First-principles data

According to DFT (r2SCAN), monoclinic InZr3Sc6 (P21/m) has a hull distance of 75 meV/atom, an E_coh per atom of 4.45 eV atom⁻¹, a density of states at the Fermi energy of 0.78 per eV per atom, a bare Sommerfeld coefficient of 18.3 mJ/(mol K²) and a density of 4.61 g/cm^3.
According to DFT (r2SCAN), Ni3IrCu2 (Fddd) has a hull distance of 58 meV/atom, an E_coh per atom of 4.76 eV atom⁻¹, a density of states at the Fermi energy of 0.86 per eV per atom, a bare Sommerfeld coefficient of 12.18 mJ/(mol K²), a density of 11.88 g/cm^3 and a formation energy with SOC of 0.045 eV atom⁻¹.
According to DFT (r2SCAN), orthorhombic CuPt14Co (Amm2) has a hull distance of 54 meV/atom, an E_coh per atom of 5.54 eV atom⁻¹, a density of states at the Fermi energy of 1.30 per eV per atom, a bare Sommerfeld coefficient of 49.0 mJ/(mol K²), a density of 19.81 g/cm^3 and a formation energy with SOC of -0.025 eV atom⁻¹.
According to r2SCAN+rVV10, a-Si0.55B0.45OxNy (N/(N+O) = 0.1) (remark: a learned potential made the glass) has a vibrational entropy at room temperature of 1.61 k_B per atom and a vibrational zero-point energy of 116 meV/atom.
According to DFT (r2SCAN), monoclinic Zn2K2Si8O19 (C2) has a heat capacity at 50 K and constant volume of 96 J/(mol K), a heat capacity at 100 K and constant volume of 220 J/(mol K), a heat capacity at 200 K and constant volume of 391 J/(mol K), a heat capacity at 298 K and constant volume of 502 J/(mol K), a heat capacity at 600 K and constant volume of 663 J/(mol K) and a heat capacity at 1000 K and constant volume of 728 J/(mol K).
Measurements on CdSiP2 (I-42d) find a linear thermal expansion coefficient of 0 10⁻⁶/K (along c, 300 to 570 K) and a standard entropy of 122.2 J/(mol K). At the DFT-PBEsol level, chalcopyrite cadmium silicon phosphide (CdSiP2) shows a mean linear thermal expansivity at room temperature of 4.122 10⁻⁶/K, a Grüneisen constant γ at room temperature of 0.606, a heat capacity at room temperature under constant pressure of 85.48 J/(mol K) and an entropy S at T = 298.15 K of 107.68 J/(mol K).
According to DFT (r2SCAN), trigonal InRh3Hf2 (P-3m1) has a hull distance of 31 meV/atom, an E_coh per atom of 6.11 eV atom⁻¹, a density of states at the Fermi energy of 0.75 per eV per atom, a bare Sommerfeld coefficient of 10.68 mJ/(mol K²), a density of 12.75 g/cm^3 and a formation energy with SOC of -0.870 eV atom⁻¹.
At the PBEsol+DMFT level, orthorhombic CoLu (Cmcm) shows a Sommerfeld constant of 4.506 mJ/(mol K²).
According to PBEsol+DMFT, a slab model of the (100) surface of Co3Ru2 (t_film ≈ 11 Å, surface ∥ parent {211}_cubic, outermost Ru → Ag) has a Sommerfeld constant of 37.490 mJ/(mol K²).
At the PET-OMat, harmonic, on a structure that the potential relaxed and DFT didn't level, tetragonal Au2CoFe (P4mm) shows a first phononic band gap edge ratio from a machine-learned interatomic potential (upper/lower, 1 when there is no gap) of 1, an EZP (ML potential) of 26.1 meV/atom and a vibrational contribution to the entropy at T = 298 K (ML potential) of 160.4 J/(mol K).
At the DFT (r2SCAN) level, hexagonal ZnPdTb (P-62m) shows a hull distance of 10 meV/atom, a density of states at the Fermi energy of 0.69 per eV per atom, a bare Sommerfeld coefficient of 4.89 mJ/(mol K²) and a density of 9.40 g/cm^3.
At the DFT (r2SCAN) level, RbEr2Cu3S5 (Cmcm) shows a S_vib at 50 K of 54 J/(mol K), a S_vib at 100 K of 146 J/(mol K), a S_vib at 200 K of 292 J/(mol K), a S_vib at 298 K of 390 J/(mol K), a S_vib at 600 K of 575 J/(mol K) and a S_vib at 1000 K of 714 J/(mol K).
At the DFT (r2SCAN) level, orthorhombic In5Pd3Ba (Cmcm) shows a hull distance of 53 meV/atom, an E_coh per atom of 3.49 eV atom⁻¹, a density of states at the Fermi energy of 0.42 per eV per atom, a bare Sommerfeld coefficient of 8.91 mJ/(mol K²) and a density of 7.91 g/cm^3.
At the DFT (r2SCAN) level, hexagonal CoZr2PTe (P63/mmc) shows a hull distance of 43 meV/atom, an E_coh per atom of 5.42 eV atom⁻¹, a density of states at the Fermi energy of 0.36 per eV per atom, a bare Sommerfeld coefficient of 4.25 mJ/(mol K²), a density of 7.10 g/cm^3 and a formation energy with SOC of -1.060 eV atom⁻¹.
At the PBEsol+DMFT level, rhombohedral Co2Ru3Si5 (R-3m) shows a Sommerfeld constant of 37.35 mJ/(mol K²).
At the DFT (r2SCAN) level, K2Pu2O7 (C2/c) shows a heat capacity at 50 K and constant volume of 59 J/(mol K), a heat capacity at 100 K and constant volume of 123 J/(mol K), a heat capacity at 200 K and constant volume of 197 J/(mol K), a heat capacity at 298 K and constant volume of 229 J/(mol K), a heat capacity at 600 K and constant volume of 261 J/(mol K) and a heat capacity at 1000 K and constant volume of 270 J/(mol K).
At the DFT (r2SCAN) level, rhombohedral B2PBi (R3m) shows an entropy S at T = 298.15 K of 72.44 J/(mol K).
At the PBEsol+DMFT level, V3Mo2 (R-3m) shows a Sommerfeld constant of 11.510 mJ/(mol K²).
According to DFT (r2SCAN), tetragonal Np2Ra3N6 (I4/mmm) has a hull distance of 36 meV/atom, an E_coh per atom of 4.79 eV atom⁻¹, a density of states at the Fermi energy of 0.56 per eV per atom, a bare Sommerfeld coefficient of 14.4 mJ/(mol K²), a density of 9.46 g/cm^3 and a formation energy with SOC of -1.039 eV atom⁻¹.
According to DFT (r2SCAN), monoclinic La3CaC (P21/c) has a hull distance of 56 meV/atom, an E_coh per atom of 4.38 eV atom⁻¹, a density of states at the Fermi energy of 0.65 per eV per atom, a bare Sommerfeld coefficient of 7.60 mJ/(mol K²) and a density of 4.65 g/cm^3.
At the r2SCAN+rVV10 level, orthorhombic ZrSeI (Pmmn) shows a hull distance of 7 meV/atom, an E_coh per atom of 4.76 eV atom⁻¹, a density of states at the Fermi energy of 0.38 per eV per atom, a bare Sommerfeld coefficient of 2.73 mJ/(mol K²), a density of 5.68 g/cm^3 and a formation energy with SOC of -1.370 eV atom⁻¹.
When BeS (F-43m) is measured, the heat capacity is 34 J/(mol K) (298 K). At the r2SCAN+rVV10, quasi-harmonic to first order, at constant pressure, with the electrons' part, if any level, B3 beryllium sulfide (BeS) shows a heat capacity at constant pressure at room temperature (r2SCAN) of 36.4 J/(mol K).
According to DFT (r2SCAN), AgCrSe2 (R3m) has a S_vib at 50 K of 32.4 J/(mol K), a S_vib at 100 K of 68.8 J/(mol K), a S_vib at 200 K of 124.0 J/(mol K), a S_vib at 298 K of 160.8 J/(mol K), a S_vib at 600 K of 228.4 J/(mol K) and a S_vib at 1000 K of 279.2 J/(mol K).
According to DFT (r2SCAN), Y3RhPd2In3 (P-62m) has a hull distance of 9 meV/atom, an E_coh per atom of 4.56 eV atom⁻¹, a density of states at the Fermi energy of 0.81 per eV per atom, a bare Sommerfeld coefficient of 17.19 mJ/(mol K²) and a density of 7.91 g/cm^3.
According to DFT (r2SCAN), Er2Mg (I4/mmm) has a density of states at the Fermi energy of 0.71 per eV per atom, a bare Sommerfeld coefficient of 5.01 mJ/(mol K²), a density of 7.00 g/cm^3 and a μ_net without 4f moments of 1.06 μB per formula unit.
According to DFT (r2SCAN), orthorhombic Rh2BaGe4S6 (Pbca) has a S_vib at 50 K of 29 J/(mol K), a S_vib at 100 K of 105 J/(mol K), a S_vib at 200 K of 256 J/(mol K), a S_vib at 298 K of 367 J/(mol K), a S_vib at 600 K of 581 J/(mol K) and a S_vib at 1000 K of 744 J/(mol K).
According to DFT (r2SCAN), rhombohedral GaZnPtSr (R3m) has a hull distance of 37 meV/atom, an E_coh per atom of 3.65 eV atom⁻¹, a density of states at the Fermi energy of 0.39 per eV per atom, a bare Sommerfeld coefficient of 3.68 mJ/(mol K²), a density of 7.65 g/cm^3 and a formation energy with SOC of -0.687 eV atom⁻¹.
As measured, GaP (F-43m) has a standard entropy of 12.5 cal/(mol K) (298 K). At the r2SCAN+rVV10, harmonic level, zinc-blende GaP (F-43m) shows a ratio of the frequencies just above and just below the lowest phonon gap in r2SCAN (1 for a gapless spectrum) of 1.31, a r2SCAN zero-point vibrational energy of 47.1 meV/atom and a DFT (r2SCAN) vibrational entropy at T = 298 K of 50.8 J/(mol K).
At the PBEsol+DMFT level, Ti6ZnAl (Pm-3) shows a Sommerfeld constant of 14.632 mJ/(mol K²).
According to DFT (r2SCAN), orthorhombic CuNiSr2Ge4 (Amm2) has a hull distance of 27 meV/atom, an E_coh per atom of 3.96 eV atom⁻¹, a density of states at the Fermi energy of 0.39 per eV per atom, a bare Sommerfeld coefficient of 7.36 mJ/(mol K²) and a density of 6.04 g/cm^3.
At the DFT (r2SCAN) level, PbS2 (I4/mcm) shows a heat capacity at 50 K and constant volume of 33.0 J/(mol K), a heat capacity at 100 K and constant volume of 52.8 J/(mol K), a heat capacity at 200 K and constant volume of 65.4 J/(mol K), a heat capacity at 298 K and constant volume of 69.9 J/(mol K), a heat capacity at 600 K and constant volume of 73.5 J/(mol K) and a heat capacity at 1000 K and constant volume of 74.4 J/(mol K).
According to PET-MAD, harmonic, on a structure that the potential relaxed and DFT didn't, AgSc2O2(PO4) (P21/c) has a first phononic band gap edge ratio from a machine-learned interatomic potential (upper/lower, 1 when there is no gap) of 1.05, an EZP (ML potential) of 75.2 meV/atom and a vibrational contribution to the entropy at T = 298 K (ML potential) of 196 J/(mol K).